Computed values

PET-OMat-S (machine-learned potential) run on Zr4TaN4 (I4/m) finished: conventional cell volume = 235.2 Å³, number of formula units Z = 2
r²SCAN run on W-Mo compound W5Mo2 (Fmmm) finished: volume of the conventional unit cell (Z = 4) = 443.4 Å³
r²SCAN run on MgScHfTiO6 (R3) finished: cell volume V (hexagonal axes) = 337.5 Å³, number of atoms in the cell = 30
GGA-PBE run on HfGeSi4N8 (Pm) finished: volume of the conventional unit cell (14 atoms) = 167.7 Å³, volume per atom = 11.98 Å³